fluorite-type CoSi2 was studied in PBE, where its unit cell volume equals 155.0 Å³ and its number of formula units Z equals 4.
Within PBEsol, SmIr2Sn2 in I4/mmm is found to have a unit cell volume of 213.3 Å³, a number of formula units Z of 2 and a volume per atom of 21.33 Å³.
Sc3RhPd2Sn3 in P-62m was studied in r2SCAN, where its unit cell volume (9 atoms) equals 172.0 Å³.
K5Br4I in C2/m was studied in r2SCAN, where its unit cell volume equals 754.4 Å³ and its number of formula units Z equals 2.
Within HSE06+D3, SrGa2S4 in Fddd is found to have a unit cell volume (Z = 32) of 5040 Å³ and a volume per atom of 22.50 Å³.
CrVW2O8 in C2/m was studied in r2SCAN+U, where its unit cell volume (24 atoms) equals 259.2 Å³.
Ca2Ag2SiO5 in P-1 was studied in r2SCAN, where its unit cell volume (Z = 4) equals 557.2 Å³ and its volume per atom equals 13.93 Å³.
Within r2SCAN+rVV10, LiCaAs in P-62m is found to have a unit cell volume (Z = 3) of 185.8 Å³ and a volume per atom of 20.64 Å³.
Within SG4, Mo3W in Fm-3m is found to have a unit cell volume of 247.4 Å³ and a number of formula units Z of 4.
SrAl12O19 in P63/mmc was studied in r2SCAN, where its unit cell volume (Z = 2) equals 589.4 Å³.
RuFe3Pb4 in R3 was studied in LDA, where its unit cell volume (hexagonal axes) equals 424.3 Å³ and its number of formula units Z equals 3.
Within vdW-DF3-opt2, BP in Fmm2 is found to have a unit cell volume of 130.6 Å³ and a number of atoms in the cell of 8.
Within r2SCAN+D3(BJ), Re4Se5S3 in Cm is found to have a unit cell volume of 472.4 Å³ and a number of atoms in the cell of 24.
Hf2ZrC3 in I4/mmm was studied in PET-OMat-S (machine-learned potential), where its unit cell volume equals 152.5 Å³ and its number of formula units Z equals 2.
Within r2SCAN+D4, LiGaTe2 in P-42c is found to have a unit cell volume (Z = 4) of 468.6 Å³.
Within PBEsol, WTiO4 in I-4m2 is found to have a unit cell volume (Z = 2) of 129.4 Å³ and a volume per atom of 10.79 Å³.